First-principles data

AlMg in R-3m, No. 166 was studied in DFT-LDA, where its volume of the unit cell (hexagonal axes, Z = 3) equals 111.7 Å³ and its volume per atom equals 18.62 Å³.

Within r2SCAN+U, O6Ra2ReTi in P-3m1 is found to have a cell volume V (Z = 2) of 288.4 Å³.